First-principles data

Task: estimate the BEEF-vdW result for HfNb<sub>3</sub>Mo<sub>2</sub>N<sub>6</sub> [P3m1, #156].
Answer: DOS within ~0.4 eV of E<sub>F</sub> 0.443 states/eV per atom